crystal, space group, method, result
RbLiCdTe2, #119, optPBE-vdW, conventional cell volume (10 atoms) 332.2 Å³; volume per atom 33.22 Å³
RuNi2Al3, #123, AM05, conventional cell volume (6 atoms) 73.56 Å³
U2CuSb4, P-4m2, r²SCAN, conventional cell volume (Z = 1) 179.8 Å³
α-quartz SiO2, #152, BKS (force field), conventional cell volume (Z = 3) 114.5 Å³
cubic BaTiO3, -, r²SCAN, conventional cell volume (Z = 1) 63.72 Å³
ordered HfSn0.5Ge0.5O4, #119, GGA-PBE, conventional cell volume (24 atoms) 301.6 Å³; volume per atom 12.57 Å³
ordered Sc0.4In0.4Ga0.2N, #12, SevenNet-l3i5 (machine-learned potential), conventional cell volume (20 atoms) 237.5 Å³
WZ InAs, -, PET-OMAD-S (machine-learned potential), conventional cell volume 113.1 Å³; number of formula units Z 2